formula	space group	functional	unit cell volume (5 atoms) [Å³]
GdLuO3	P3m1	GGA-PBE	67.94